Calculated properties

When YRh₂IrGa₄ (space group R3̄m, #166) is calculated with r2SCAN meta-GGA, the zz component of the Y electric-field-gradient tensor in its principal axis system is 1.70 ×10²¹ V/m², the Y-site field-gradient asymmetry parameter is 0.00, the zz component of the Rh electric-field-gradient tensor in its principal axis system is -1.81 ×10²¹ V/m² and the Rh-site field-gradient asymmetry parameter is 0.00. We ran r2SCAN+rVV10 on C₁₁H₆Li₂N₆O (space group Ima2, #46) and found that its 2p-projected electron count per C site in the occupied bands is 2.6, its centroid of the occupied C 2p PDOS (E_VBM = 0) is -5.35 eV, its 2p-projected electron count per O site in the occupied bands is 4.6, its centroid of the occupied O 2p PDOS (E_VBM = 0) is -4.56 eV, its 2p-projected electron count per N site in the occupied bands is 3.6 and its centroid of the occupied N 2p PDOS (E_VBM = 0) is -3.74 eV. We ran r2SCAN+rVV10 with HSE06 band edges on C2/c LuNbO4(22-1) on R-3m Cs2O(0001), fit 2 and found that its VBO (LuNbO₄ − Cs₂O) is -4.20 eV and its CBO (LuNbO₄ − Cs₂O) is -1.26 eV. We ran r2SCAN meta-GGA on Sr₂Pt₄GaGe₃ (space group P4̄m2, #115) and found that its λ at the reflectance dip is 670 nm and its dip reflectivity R_dip is 61 %. We ran r2SCAN meta-GGA on Ti₂In (space group P3̄m1, #164) and found that its shear modulus G is 54 GPa and its elastic modulus is 139 GPa. We ran r2SCAN+rVV10 on K3Au3Cl8 (space group C2/c) and found that its E_hull is 9 meV atom⁻¹, its atomization energy per atom is 3.02 eV/atom, its mass density is 4.47 g/cm³ and its formation energy with SOC is -1.256 eV/atom. When Ca₂RhPdGa (space group Imm2, #44) is calculated with HSE06 hybrid DFT, the calculated bandgap energy is 0.00 eV. When Ca2HfTaP4 (space group P2/m) is calculated with r2SCAN meta-GGA, the interband contribution to ε_2 at 0.5 eV is 8.2, the interband contribution to ε_2 at 0.75 eV is 8.4, the interband contribution to ε_2 at 1 eV is 12, the interband contribution to ε_2 at 1.25 eV is 12, the interband contribution to ε_2 at 1.5 eV is 12 and the interband contribution to ε_2 at 2 eV is 10. We ran rVV10 on AsSCl (space group P2₁/m, #11) and found that its wavenumber of the lowest-lying optical phonon at the Brillouin zone centre (negative if imaginary) is 31.85 cm^-1. We ran r2SCAN+U on CrMoO4 (space group Cmmm) and found that its bandgap pressure coefficient α_P is -10.6 meV/GPa, its calculated V(dE_g/dV) is 2.52 eV, its calculated slope of the minimum direct gap vs. ln(V/V_0) is 2.39 eV, its volume scaling exponent of the magnetic moment is 0.28 and its bulk modulus under hydrostatic loading is 238 GPa. We ran PET-OMat-S (machine-learned potential) on IrPdNi₅ (space group Imm2, #44) and found that its compression modulus is 207 GPa. We ran r2SCAN meta-GGA on CrFe4Rh5 (space group P4/mmm) and found that its magnetic moment per atom is 2.12 μB/atom. When WNi₈Pt₃ (space group Pm, #6) is calculated with r2SCAN meta-GGA, the formation energy is -0.04 eV/atom. When BaCdS2 (space group Pnma) is calculated with r2SCAN+rVV10, the shear modulus G is 23 GPa and the elastic modulus is 60 GPa. When Pb2(CO3)Cl2 (space group P4/mbm) is calculated with r2SCAN meta-GGA, the root-mean-square displacement of Pb along one axis at 298 K is 0.144 Å, the root-mean-square displacement of C along one axis at 298 K is 0.106 Å, the root-mean-square displacement of O along one axis at 298 K is 0.130 Å and the root-mean-square displacement of Cl along one axis at 298 K is 0.152 Å. We ran HSE06 hybrid DFT on Au-site Pt (PtAu) (site 3 of 3) in Sc₃NiAu₂ (space group P3̄m1, #164) (dopant: Pt, 25%) and found that its DOS near E_F (about ±0.4 eV) is 0.531 states/eV per atom.